When Co₆₇B₃₃ metallic glass is calculated with DFT-r2SCAN (remark: a learned potential made the glass; this method failed its lab check), the lattice thermal conductivity at 300 K is 0.87 W/(m K).
We ran DFT-r2SCAN on Fe₇₆P₁₅B₉ metallic glass (remark: a learned potential made the glass; this method failed its lab check) and found that its lattice thermal conductivity at 300 K is 0.88 W/(m K).
We ran DFT-r2SCAN on amorphous Co62B26Si12 (remark: a learned potential made the glass; this method failed its lab check) and found that its lattice thermal conductivity at 300 K is 0.87 W/(m K).
When amorphous Fe58B35Co7 is calculated with DFT-r2SCAN (remark: a learned potential made the glass; this method failed its lab check), the lattice thermal conductivity at 300 K is 0.87 W/(m K).